Task: estimate the linear response in r²SCAN result for CsLaNi4P4 (cesium lanthanum nickel phosphide) [P4/nmm].
Answer: electron-phonon coupling λ in r2SCAN 0.67